First-principles data

DFT (PBEsol) predicts that MoReS$_{2}$Te$_{2}$ (Imm2) has a unit cell volume (24 atoms) of 512.0 Å³.